Computed values

half-Heusler YPdBi by PET-OMAD-S (machine-learned potential) => softest optical mode frequency at q = 0 (negative if unstable) 128.6 1/cm, average linear thermal expansion coefficient at 300 K 11.98 ppm/°C, thermodynamic Grüneisen parameter γ$_{th}$ at 300 K 1.821, C$_p$ at 300 K 74.04 J/(mol K), entropy S at T = 298.15 K 122.76 J/(mol K)
wurtzite BP (No. 186) by DFT (PBEsol) => softest optical mode frequency at q = 0 (negative if unstable) 209.6 1/cm, average linear thermal expansion coefficient at 300 K 2.792 ppm/°C, linear thermal expansion coefficient perpendicular to the c axis at 300 K 2.711 ppm/°C, α$_c$ at 300 K 2.955 ppm/°C, thermodynamic Grüneisen parameter γ$_{th}$ at 300 K 0.673, C$_p$ at 300 K 29.42 J/(mol K) [experimental value: BP (F-43m): linear thermal expansion coefficient = 3.6 10⁻⁶/K (300 K); BP (cubic, F-43m): heat capacity = 29.6 J/(mol K); BP (zincblende, F-43m): linear thermal expansion coefficient = 3.65 10⁻⁶/K]